formula  symmetry  functional  refractive index at long wavelengths  electronic permittivity  refractive index at 589 nm  birefringence at long wavelengths  birefringence at 589 nm  onset of direct absorption at 1 per μm [eV]
Se₂Zr  #187  r2SCAN+rVV10 shifted to the HSE06 gap  3.09  9.53  3.92  0.269  1.307  1.76